Within r²SCAN+SOC, the (10-10) surface of LuIrSn in P-62m (12.9 Å film) (remark: doubtful: it includes the strain energy of another functional's geometry) is found to have a surface energy of 1.56 J/m2. Mg2Ag3Au2 in C2/m was studied in r2SCAN, where its bulk modulus equals 97 GPa. NaRhTe2 in P-3m1 was studied in r²SCAN+rVV10, where its shear modulus equals 28 GPa and its Young's modulus equals 72 GPa. Within r²SCAN+rVV10 shifted to the HSE06 gap, NaAg2RhCl8 in P-1 is found to have a refractive index at long wavelengths of 2.57, an electronic permittivity of 6.62, a refractive index at 589 nm of 1.91, a birefringence at long wavelengths of 0.670, a birefringence at 589 nm of 0.219 and an onset of direct absorption at 1 per μm of 1.49 eV. RbNpNbO6 in Imma was studied in r2SCAN, where its energy above hull equals 31 meV/atom, its cohesive energy equals 6.03 eV/atom, its density equals 5.53 g/cm³ and its formation energy with spin-orbit coupling equals -2.889 eV/atom. Sc2Ti3Si4 in P21/c was studied in r2SCAN, where its volume equals 16.4 Å³/atom. AgIn2Te4 in I-4 was studied in r²SCAN+rVV10, where its unscreened plasma energy of free electrons equals 2.71 eV, its least unscreened plasma energy over polarisations equals 2.65 eV, its lowest plasmon equals 14.07 eV, its sunlight absorbed by an opaque piece equals 69 %, its daylight through a 10 nm film equals 55 % and its width of hyperbolic range equals 0.00 eV. RaLa2CoS5 in I4/mcm was studied in r2SCAN, where its Neel temperature equals 30 K, its mean field temperature equals 42 K, its Curie Weiss temperature equals -42 K, its magnon bandwidth equals 7.2 meV, its fastest magnon speed equals 4.8 km/s and its slowest magnon speed equals 3.4 km/s. FrPbI2Br in P4/mmm was studied in r²SCAN+rVV10, where its electron density of states mass equals 0.59 m_e, its effective density of conduction states at 300 K equals 1.1e+19 per cm³, its distance to the next conduction band equals 0.00 eV, its hole mass equals 0.16 m_e, its hole density of states mass equals 0.15 m_e and its effective density of valence states at 300 K equals 1.5e+18 per cm³. Within HSE06, Tl6VBr8 in Fm-3m is found to have a sizes of the largest moments within atomic spheres (V) of 2.63 μB. H in P63/mmc was studied in r²SCAN+rVV10, where its gap slope with pressure equals -4497 meV/GPa, its calculated gap slope with log volume equals 2.80 eV, its calculated least direct gap slope with log volume equals 2.16 eV and its hydrostatic bulk modulus equals 0.6 GPa. Experimentally, H2 (solid, P63/mmc) has a bulk modulus of 0.2 GPa (measurement temperature between 1 and 300 K). Y2SSe2 in R-3m (constrained to the Bi2SSe2 lattice) was studied in rVV10, where its lowest optical phonon at the zone centre (negative if imaginary) equals 49.68 cm⁻¹. Within r²SCAN+rVV10, IrPtBi6 in C2/m is found to have a states at the Fermi level of 0.57 per eV per atom. Within r2SCAN, Ti5WRu6 in Immm is found to have a states at the Fermi level per eV per atom of its element (Ti 3d) of 0.43, a states at the Fermi level per eV per atom of its element (W 5d) of 1.02 and a states at the Fermi level per eV per atom of its element (Ru 4d) of 0.24. LaSnSb in Cmcm was studied in r²SCAN+rVV10, where its absorption of a small sphere in water (400 to 700 nm) equals 17 μm²/μm³ and its absorption of a small sphere in water (700 to 1350 nm) equals 5.3 μm²/μm³. Cs3HF2 in P-3m1 was studied in LDA, where its lowest optical phonon at the zone centre (negative if imaginary) equals 41.26 cm⁻¹. Within r²SCAN+rVV10, face-centered cubic Pt(110) grown on orthorhombic RuSb2(110), fit 2 is found to have a shortest distance across of 2.49 Å and an interface dipole of 0.940 eV. Within r²SCAN+rVV10, glassy Ge27Si37Te36 (at.%) (remark: a learned potential made the glass) is found to have a density of 4.49 g/cm³. Within HISS, wolframite InTaO4 (at the r²SCAN equilibrium geometry) is found to have a calculated band gap of 6.21 eV. MgCu4 in I4/m was studied in r2SCAN, where its colour CIELAB (L*) equals 87, its colour CIELAB (a*) equals 4, its colour CIELAB (b*) equals 19 and its colour CIELAB (C*) equals 20. Within HSE06, Mn3OF5 in Cmmm is found to have a sizes of the largest moments within atomic spheres (Mn) of 4.27 μB. BiCd2PaO6 in R3 was studied in r2SCAN, where its energy above hull equals 71 meV/atom, its cohesive energy equals 4.92 eV/atom, its density equals 8.41 g/cm³ and its formation energy with spin-orbit coupling equals -2.096 eV/atom. BaP8 in P-1 was studied in HSE06 with spin–orbit coupling, where its undoped conductivity over relaxation time (900 K) equals 0.0012 ×10¹⁸ per Ω m s. Within r²SCAN+rVV10, Y2BiAs in R-3m is found to have an interband ε2 (0.5 eV) of 4.1, an interband ε2 (0.75 eV) of 6.5, an interband ε2 (1 eV) of 10, an interband ε2 (1.25 eV) of 13, an interband ε2 (1.5 eV) of 13 and an interband ε2 (2 eV) of 9.9.